* KSc(CO3)2 [R-3]: r2SCAN average sound velocity v_m 3.17 km s⁻¹, max. P-wave velocity V_P over all directions 7.54 km s⁻¹, minimum sound velocity over all directions 2.22 km s⁻¹, polycrystalline acoustic impedance 15.1 MRayl, amorphous limit of the lattice thermal conductivity at 300 K from the Cahill model 1.06 W/(m K)